Computed values

compound  space group  functional  volume of the conventional unit cell [Å³]  number of formula units Z
SnSb2Se3S  Pnma  r2SCAN+rVV10  773.6  4